Computed values

Sc₅Ag₂ (Ibam) by DFT (r2SCAN) => energy above the hull (EAH) 70 meV/atom, atomization energy per atom 3.79 eV per atom, density of states at the Fermi energy 0.77 per eV per atom, band value of the electronic specific heat coefficient 12.67 mJ/(mol K²), ρ 4.69 g/cm^3
RbAg₃S₂ (C2/m) by DFT (r2SCAN) => lattice vibrational entropy at 50 K 61.8 J/(mol K), lattice vibrational entropy at 100 K 129.6 J/(mol K), lattice vibrational entropy at 200 K 218.4 J/(mol K), lattice vibrational entropy at 298 K 274.8 J/(mol K), lattice vibrational entropy at 600 K 377.4 J/(mol K), lattice vibrational entropy at 1000 K 453.6 J/(mol K)
CuFeAlO4 (P4122) by r²SCAN+U => energy above the hull (EAH) 87 meV/atom, density of states at the Fermi energy 0.04 per eV per atom, band value of the electronic specific heat coefficient 0.56 mJ/(mol K²), ρ 5.02 g/cm^3
CoPt₄ (I4/m) by PBEsol+DMFT => electronic specific heat coefficient C_el/T 63.15 mJ/(mol K²)
CuZnF4 (C2/c) by DFT (r2SCAN) => lattice vibrational entropy at 50 K 12.6 J/(mol K), lattice vibrational entropy at 100 K 42.6 J/(mol K), lattice vibrational entropy at 200 K 103.2 J/(mol K), lattice vibrational entropy at 298 K 150.6 J/(mol K), lattice vibrational entropy at 600 K 246.6 J/(mol K), lattice vibrational entropy at 1000 K 321.0 J/(mol K)
Mg₅Ag₃In (P6₃/mcm) by DFT (r2SCAN) => energy above the hull (EAH) 64 meV/atom, atomization energy per atom 2.29 eV per atom, density of states at the Fermi energy 0.27 per eV per atom, band value of the electronic specific heat coefficient 5.67 mJ/(mol K²), ρ 5.26 g/cm^3
Ca2Pd3Al9 (Cmcm) by DFT (r2SCAN) => energy above the hull (EAH) 0.0 meV/atom, atomization energy per atom 4.14 eV per atom, density of states at the Fermi energy 0.17 per eV per atom, band value of the electronic specific heat coefficient 5.6 mJ/(mol K²), ρ 4.45 g/cm^3
TiAgB (P3̄m1) by DFT (r2SCAN) => energy above the hull (EAH) 77 meV/atom, atomization energy per atom 5.10 eV per atom, density of states at the Fermi energy 0.44 per eV per atom, band value of the electronic specific heat coefficient 3.12 mJ/(mol K²), ρ 7.02 g/cm^3
MgIr2Si2 (I4/mmm) by DFT (r2SCAN) => energy above the hull (EAH) 87 meV/atom, atomization energy per atom 5.72 eV per atom, density of states at the Fermi energy 0.36 per eV per atom, band value of the electronic specific heat coefficient 4.20 mJ/(mol K²), ρ 9.92 g/cm^3, E_form (SOC) -0.643 eV per atom
Ba2PaZrO6 (P4/mmm) by DFT (r2SCAN) => energy above the hull (EAH) 49 meV/atom, atomization energy per atom 6.82 eV per atom, density of states at the Fermi energy 0.43 per eV per atom, band value of the electronic specific heat coefficient 10.0 mJ/(mol K²), ρ 6.99 g/cm^3, E_form (SOC) -3.507 eV per atom
Mn₂Pd₃Al (P2/m) by DFT (r2SCAN) => energy above the hull (EAH) 16 meV/atom, atomization energy per atom 4.38 eV per atom, density of states at the Fermi energy 0.33 per eV per atom, band value of the electronic specific heat coefficient 4.62 mJ/(mol K²), ρ 8.67 g/cm^3
Y₃CoZn₂ (P4/mmm) by PBEsol+DMFT => electronic specific heat coefficient C_el/T 18.960 mJ/(mol K²)
L12 Pt3Zn (Pm-3m) by DFT (r2SCAN) => heat capacity C_v at 50 K 42.8 J/(mol K), heat capacity C_v at 100 K 76.4 J/(mol K), heat capacity C_v at 200 K 92.8 J/(mol K), heat capacity C_v at 298 K 96.4 J/(mol K), heat capacity C_v at 600 K 98.8 J/(mol K), heat capacity C_v at 1000 K 99.6 J/(mol K)
TaW₄ (I4/m) by DFT (r2SCAN) => energy above the hull (EAH) 3 meV/atom, atomization energy per atom 8.05 eV per atom, density of states at the Fermi energy 0.35 per eV per atom, band value of the electronic specific heat coefficient 4.10 mJ/(mol K²), ρ 18.74 g/cm^3, E_form (SOC) -0.080 eV per atom; vs experiment: Ta0.20W0.80 (alloy, A2 (bcc), Im-3m): Sommerfeld coefficient 0.88 mJ/(mol K²) (low-temperature calorimetry)
SrVNiAs₂ (I4̄m2) by DFT (r2SCAN) => energy above the hull (EAH) 0.0 meV/atom, atomization energy per atom 4.22 eV per atom, density of states at the Fermi energy 0.38 per eV per atom, band value of the electronic specific heat coefficient 4.50 mJ/(mol K²), ρ 5.83 g/cm^3
Ta₃Mo (P2/m) by PBEsol+DMFT => electronic specific heat coefficient C_el/T 9.920 mJ/(mol K²)
La3Ga2Si2 (C2/m) by DFT (r2SCAN) => energy above the hull (EAH) 48 meV/atom, atomization energy per atom 4.59 eV per atom, density of states at the Fermi energy 0.42 per eV per atom, band value of the electronic specific heat coefficient 6.93 mJ/(mol K²), ρ 5.86 g/cm^3
Sc₄HfRu₅ (P4/mmm) by DFT (r2SCAN) => energy above the hull (EAH) 4 meV/atom, atomization energy per atom 6.04 eV per atom, density of states at the Fermi energy 0.59 per eV per atom, band value of the electronic specific heat coefficient 14.0 mJ/(mol K²), ρ 8.75 g/cm^3, E_form (SOC) -0.640 eV per atom
Ba₂MgBiSb (Cmc2₁) by r²SCAN+rVV10 => lattice vibrational entropy at 50 K 46.5 J/(mol K), lattice vibrational entropy at 100 K 106.5 J/(mol K), lattice vibrational entropy at 200 K 184.0 J/(mol K), lattice vibrational entropy at 298 K 231.5 J/(mol K), lattice vibrational entropy at 600 K 317.5 J/(mol K), lattice vibrational entropy at 1000 K 381.0 J/(mol K)
YSc₂ (Cm) by DFT (r2SCAN) => energy above the hull (EAH) 49 meV/atom, atomization energy per atom 4.01 eV per atom, density of states at the Fermi energy 0.88 per eV per atom, band value of the electronic specific heat coefficient 6.21 mJ/(mol K²), ρ 3.56 g/cm^3
CeNiBi2 (P4/nmm) by r²SCAN+rVV10 => energy above the hull (EAH) 22 meV/atom, atomization energy per atom 4.16 eV per atom, density of states at the Fermi energy 0.68 per eV per atom, band value of the electronic specific heat coefficient 6.44 mJ/(mol K²), ρ 10.27 g/cm^3, E_form (SOC) -0.551 eV per atom
Nb₅Ge₂As (I4/mcm) by DFT (r2SCAN) => energy above the hull (EAH) 36 meV/atom, atomization energy per atom 5.91 eV per atom, density of states at the Fermi energy 0.51 per eV per atom, band value of the electronic specific heat coefficient 9.68 mJ/(mol K²), ρ 8.50 g/cm^3
CaMoO3 (Pnma) by r²SCAN+U => heat capacity C_v at 50 K 11.0 J/(mol K), heat capacity C_v at 100 K 39.0 J/(mol K), heat capacity C_v at 200 K 79.0 J/(mol K), heat capacity C_v at 298 K 98.0 J/(mol K), heat capacity C_v at 600 K 116.5 J/(mol K), heat capacity C_v at 1000 K 121.5 J/(mol K)
Zr₂Fe₃Sn (P6₃/mmc) by DFT (r2SCAN) => energy above the hull (EAH) 75 meV/atom, atomization energy per atom 5.02 eV per atom, density of states at the Fermi energy 0.50 per eV per atom, band value of the electronic specific heat coefficient 7.14 mJ/(mol K²), ρ 7.86 g/cm^3, E_form (SOC) -0.251 eV per atom
Hf3Zr3PtPd (R3) by PBEsol+DMFT => electronic specific heat coefficient C_el/T 25.848 mJ/(mol K²)
YMnNiGe₂ (I4̄m2) by DFT (r2SCAN) => energy above the hull (EAH) 3 meV/atom, atomization energy per atom 4.60 eV per atom, density of states at the Fermi energy 0.33 per eV per atom, band value of the electronic specific heat coefficient 3.90 mJ/(mol K²), ρ 6.83 g/cm^3
ScMnPt₂ (P4/mmm) by DFT (r2SCAN) => energy above the hull (EAH) 0.0 meV/atom, atomization energy per atom 5.70 eV per atom, density of states at the Fermi energy 0.30 per eV per atom, band value of the electronic specific heat coefficient 2.80 mJ/(mol K²), ρ 12.77 g/cm^3, E_form (SOC) -1.026 eV per atom
TiTa₃Cr₈ (R3m) by DFT (r2SCAN) => energy above the hull (EAH) 55 meV/atom, atomization energy per atom 4.65 eV per atom, density of states at the Fermi energy 0.64 per eV per atom, band value of the electronic specific heat coefficient 18.2 mJ/(mol K²), ρ 10.29 g/cm^3, E_form (SOC) 0.049 eV per atom
Mn₂Co₃Ga (P3̄m1) by DFT (r2SCAN) => heat capacity C_v at 50 K 18.0 J/(mol K), heat capacity C_v at 100 K 71.4 J/(mol K), heat capacity C_v at 200 K 121.2 J/(mol K), heat capacity C_v at 298 K 135.6 J/(mol K), heat capacity C_v at 600 K 145.8 J/(mol K), heat capacity C_v at 1000 K 148.2 J/(mol K)
Ti3Ru2Zn (P4/mmm) by DFT (r2SCAN) => energy above the hull (EAH) 18 meV/atom, atomization energy per atom 5.31 eV per atom, density of states at the Fermi energy 0.19 per eV per atom, band value of the electronic specific heat coefficient 2.76 mJ/(mol K²), ρ 7.76 g/cm^3
amorphous Al79Nb21 oxide by r²SCAN+rVV10 (remark: a learned potential made the glass) => S_vib(300 K) 1.72 k_B per atom, vibrational zero-point energy 86.5 meV/atom
HfMoAl₆ (P4/mmm) by DFT (r2SCAN) => energy above the hull (EAH) 18 meV/atom, atomization energy per atom 4.57 eV per atom, density of states at the Fermi energy 0.30 per eV per atom, band value of the electronic specific heat coefficient 5.68 mJ/(mol K²), ρ 5.73 g/cm^3, E_form (SOC) -0.378 eV per atom